Simulation summary

Q: What does PBEsol give for ZrNb2Si6 (zirconium niobium silicide) (C222, no. 21)?
A: The unit cell volume is 269.1 Å³ and the number of atoms in the cell is 18.